Simulation summary

Compound  Symmetry  System  Functional  Remark  Result
Li7TaO6  R3  -  r2SCAN  without LO-TO splitting  highest phonon wavenumber at q = 0 (without LO–TO splitting) 757 cm-1
Ge2 Ir1 K1 Pt1  I-4m2, no. 119  -  r2SCAN  -  atomic volume 22 Å³ per atom
AlBNP  C2/m  -  HSE06  -  calculated band gap 2.1 eV
antimony trisulfide  P2_1/m, no. 11  -  r²SCAN+rVV10  -  conduction-band effective mass at 21° from the a axis 0.32 mₑ; b-axis electron effective mass 0.33 mₑ; electron effective mass in a direction tilted 21 degrees from the perpendicular to the ab plane 0.39 mₑ
Fe5 Ni1 O8  R-3m, no. 166  (10-11) facet, terminated by a half-occupied layer of Fe over Fe and 4 O  r2SCAN  -  vacuum work function 4.2 eV
Ca1 Cu5 In1  I-4m2, no. 119  -  r2SCAN  -  spectral width of the indefinite-permittivity range 0.00 eV; ⟨ε2^inter⟩ (800–2500 nm) 46
C8H8K2O8Zn  C2/c, no. 15  -  r²SCAN+rVV10 shifted to the HSE06 gap  -  direct-transition absorption onset at α = 1 × 10⁴ cm⁻¹ 6.85 eV; calculated absorption edge offset above Eg 0.31 eV; direct-transition absorption onset at α = 10 × 10⁴ cm⁻¹ 7.29 eV; direct absorption coefficient at 589 nm 0.00 per μm; ideal solar cell efficiency for a 0.5 μm thick absorber with direct absorption only 0.0 %
Ru5 Ta1 Zr4  P4/mmm, no. 123  -  r2SCAN  -  Zr 4d orbital occupancy per atom 2.9; occupied Zr 4d band center relative to the Fermi level -3.15 eV; Ta 5d orbital occupancy per atom 3.7; occupied Ta 5d band center relative to the Fermi level -3.70 eV; Ru 4d orbital occupancy per atom 7.4; occupied Ru 4d band center relative to the Fermi level -3.13 eV
Ba1 Ir1 La2 O8  P2/m, no. 10  -  r2SCAN  -  Ba root mean square displacement (1D RMSD) at 0 K 0.038 Å; La root mean square displacement (1D RMSD) at 0 K 0.033 Å; Ir root mean square displacement (1D RMSD) at 0 K 0.027 Å; O root mean square displacement (1D RMSD) at 0 K 0.059 Å
ordered Mg0.4Cd0.2Hg0.4Te  C222, no. 21  -  HSE06  -  calculated band gap 1.4 eV
LiVOsSi  F-43m  -  r2SCAN  -  effective mass of electrons 0.54 mₑ
Cd1 Cl6 Rh1 Tl1  P312, no. 149  -  optB88-vdW  -  calculated band gap 1.4 eV